{"compound": "triclinic Rb2K2Ag2AsP", "space_group": "No. 1", "method": "MACE-MPA-0 (machine-learned potential)", "unit cell volume [Å³]": 248.9, "number of formula units Z": 1, "volume per atom [Å³]": 31.12}
{"compound": "orthorhombic AgGa", "space_group": "No. 62", "method": "r²SCAN", "unit cell volume (8 atoms) [Å³]": 139.7}
{"compound": "hexagonal MoPt", "space_group": "No. 187", "method": "PET-OMat-S (machine-learned potential)", "unit cell volume (Z = 1) [Å³]": 30.97}
{"compound": "orthorhombic Fe5Co6Al", "space_group": "No. 71", "method": "EAM (force field)", "unit cell volume [Å³]": 278.9, "number of atoms in the cell": 24, "volume per atom [Å³]": 11.62}